Simulation summary

Q: What does DFT-PBE give for PbSnGe₂ (P-4m2)?
A: The volume of the unit cell (Z = 1) is 127.6 Å³.

Q: What does r2SCAN+U give for CrV2O6 (P42/mnm)?
A: The volume of the unit cell is 175.9 Å³ and the number of atoms in the cell is 18.

Task: estimate the r2SCAN+D4 result for ZrSiTe (P4/nmm).
Answer: volume of the unit cell (6 atoms) 135.6 Å³

Q: What does PET-OMat-S (machine-learned potential) give for CaFe₂HfO₆ (R32)?
A: The volume of the unit cell (hexagonal axes, Z = 3) is 342.6 Å³.

Task: estimate the DFT-PBEsol result for Mg₂Ni₉Ge₇ (P-3m1).
Answer: volume of the unit cell 252.4 Å³ and number of atoms in the cell 18

Q: What does DFT (r2SCAN) give for Ba₂Hf₇O₁₆ (R-3)?
A: The volume of the unit cell (hexagonal axes) is 969.8 Å³, the number of formula units Z is 3 and the volume per atom is 12.93 Å³.

Q: What does DFT-PBEsol give for Nb₄Zn₃Al₆Si₃ (Pmm2)?
A: The volume of the unit cell (Z = 1) is 240.0 Å³.

Q: What does PET-MAD-S 1.6 (machine-learned potential) give for Pb₂Ge₂SeSTe₂ (Pm) (remark: doubtful: the cells may differ in a second way, such as a distortion that only some of them made, so their differences needn't come from the stated change)?
A: The volume of the unit cell is 235.2 Å³ and the number of formula units Z is 1.

Q: What does PET-OMAD-S (machine-learned potential) give for K2PtCl6-type Rb₂TeCl₆?
A: The volume of the unit cell (36 atoms) is 1066 Å³ and the volume per atom is 29.61 Å³.

Q: What does PET-OMAD-S (machine-learned potential) give for TaNbN (P2₁/m)?
A: The volume of the unit cell (Z = 2) is 79.41 Å³.

Q: What does DFT (r2SCAN) give for Li₈TlPb₂BiO₁₂ (C2)?
A: The volume of the unit cell is 521.3 Å³ and the number of formula units Z is 2.

Task: estimate the optB88-vdW result for iseite (Mn₂Mo₃O₈).
Answer: volume of the unit cell (26 atoms) 298.7 Å³

Q: What does rev-vdW-DF2 give for PbZnS2 (R-3m)?
A: The volume of the unit cell (hexagonal axes, 24 atoms) is 611.4 Å³.

Q: What does PET-OMat-S (machine-learned potential) give for NiS₂ (Pnnm)?
A: The volume of the unit cell is 90.45 Å³, the number of atoms in the cell is 6 and the volume per atom is 15.08 Å³.

Task: estimate the DFT-PBEsol result for matlockite-type SrClF (P4/nmm).
Answer: volume of the unit cell (Z = 2) 115.4 Å³

Q: What does DFT (r2SCAN) give for ScTaN (P4/nmm)?
A: The volume of the unit cell (24 atoms) is 330.2 Å³.

Task: estimate the PET-OMat-S (machine-learned potential) result for MgZn₂PSb (P4mm).
Answer: volume of the unit cell (5 atoms) 112.0 Å³

Q: What does hybrid DFT (HSE06) give for Ag2BeSiTe4 (I-42m)?
A: The volume of the unit cell is 451.5 Å³, the number of formula units Z is 2 and the volume per atom is 28.22 Å³.

Task: estimate the DFT-PBEsol result for ScCu₃In₂O₆ (C2/m).
Answer: volume of the unit cell (Z = 2) 319.6 Å³ and volume per atom 13.32 Å³

Task: estimate the MACE-MPA-0 (machine-learned potential) result for Ru₂CoNiAl₄ (Cmmm).
Answer: volume of the unit cell 204.8 Å³ and number of atoms in the cell 16

Q: What does PET-OMat-S (machine-learned potential) give for HfSn₃O₈ (Pmmm)?
A: The volume of the unit cell (12 atoms) is 151.9 Å³.

Q: What does r2SCAN+SOC give for InGaAsSb (P4mm)?
A: The volume of the unit cell is 103.9 Å³, the number of atoms in the cell is 4 and the volume per atom is 25.97 Å³.

Q: What does PBE+U give for Ca₂YV₃O₈ (P-1)?
A: The volume of the unit cell is 180.6 Å³ and the number of formula units Z is 1.

Task: estimate the hybrid DFT (HSE06) result for Y₃Si₂N₃O₄ (I-4m2).
Answer: volume of the unit cell 249.3 Å³ and number of formula units Z 2

Task: estimate the PET-OMat-S (machine-learned potential) result for CaHfN2 (I41/amd).
Answer: volume of the unit cell (16 atoms) 208.5 Å³

Task: estimate the PET-OMat-S (machine-learned potential) result for NiCu4 (I4/mmm).
Answer: volume of the unit cell 115.3 Å³, number of formula units Z 2 and volume per atom 11.53 Å³

Task: estimate the PET-MAD-S 1.6 (machine-learned potential) result for Sn₂Pb₃STe₄ (Imm2).
Answer: volume of the unit cell (20 atoms) 657.7 Å³ and volume per atom 32.88 Å³

Q: What does r2SCAN+rVV10 give for YNb4Se8 (P63/mmc)?
A: The volume of the unit cell (Z = 2) is 596.4 Å³.

Q: What does MACE-MPA-0 (machine-learned potential) give for Zr₃Ti₃MoN₇ (Cm)?
A: The volume of the unit cell (28 atoms) is 305.3 Å³.

Task: estimate the r2SCAN+rVV10 result for CaLaI5 (P2/m).
Answer: volume of the unit cell 1154 Å³ and number of formula units Z 4

Q: What does DFT (r2SCAN) give for CdP₂ (P2₁/c)?
A: The volume of the unit cell is 563.2 Å³ and the number of atoms in the cell is 24.

Task: estimate the DFT-PBEsol result for Cd₂Cu₃Ga (P6₃/mmc).
Answer: volume of the unit cell 174.6 Å³ and number of formula units Z 2